DFT-PBEsol gives HgLuSn (space group F-43m, no. 216) a frequency of the lowest Γ-point optical mode (negative values denote imaginary frequencies) of 105.9 cm^-1.
PET-OMat-S (machine-learned potential) predicts that fluorite-type NbH2 (space group Fm-3m) has a frequency of the lowest Γ-point optical mode (negative values denote imaginary frequencies) of 1081 cm^-1.
DFT-PBE gives ordered Hf0.5Zr0.5S2 (space group P-4m2, no. 115) a frequency of the lowest Γ-point optical mode (negative values denote imaginary frequencies) of -65.43 cm^-1.
MACE-MPA-0 (machine-learned potential) gives MgPSn (space group P4/nmm, no. 129) a frequency of the lowest Γ-point optical mode (negative values denote imaginary frequencies) of 38.61 cm^-1.
DFT-PBEsol gives NbRu3Ti2 (space group P4/mmm, no. 123) a frequency of the lowest Γ-point optical mode (negative values denote imaginary frequencies) of 105.8 cm^-1.
PET-MAD-S 1.6 (machine-learned potential) gives C2SnTi (space group P-4m2, no. 115) a frequency of the lowest Γ-point optical mode (negative values denote imaginary frequencies) of 183.4 cm^-1, a direction-averaged lattice contribution to the thermal conductivity at 300 K of 68.53 W/(m K), an in-plane (⊥ c) lattice thermal conductivity at 300 K of 81.40 W/(m K), a κ_L,c(300 K) of 42.78 W/(m K) and an average lattice thermal conductivity of the isotopically pure crystal at 300 K of 84.15 W/(m K).
DFT-r2SCAN gives Al2IrTi (space group I-4m2, no. 119) a frequency of the lowest Γ-point optical mode (negative values denote imaginary frequencies) of 140.7 cm^-1.
MACE-MPA-0 (machine-learned potential) predicts that alpha-elemental tin (+3% biaxial strain parallel to (001)) has a frequency of the lowest Γ-point optical mode (negative values denote imaginary frequencies) of 148.3 cm^-1.
DFT (LDA) gives RhCuAl2 (space group P4/mmm) a frequency of the lowest Γ-point optical mode (negative values denote imaginary frequencies) of 132.8 cm^-1.
PET-OMat-S (machine-learned potential) gives ordered CoGe0.25Si0.75 (space group Pm, no. 6) a frequency of the lowest Γ-point optical mode (negative values denote imaginary frequencies) of 146.4 cm^-1.
DFT-r2SCAN predicts that AlB2-type titanium diboride (+1.2% [1-100] uniaxial strain) has a frequency of the lowest Γ-point optical mode (negative values denote imaginary frequencies) of 508.3 cm^-1, a λ of 0.130 and an average distance an electron travels between collisions at 300 K of 36.99 nm.
DFT-PBEsol gives ordered CdS0.5Se0.5 (space group P-4m2, no. 115) (-1% [001] uniaxial strain) a frequency of the lowest Γ-point optical mode (negative values denote imaginary frequencies) of 47.49 cm^-1, a direction-averaged lattice contribution to the thermal conductivity at 300 K of 9.247 W/(m K), an in-plane (⊥ c) lattice thermal conductivity at 300 K of 9.462 W/(m K), a κ_L,c(300 K) of 8.816 W/(m K) and an average lattice thermal conductivity of the isotopically pure crystal at 300 K of 9.537 W/(m K).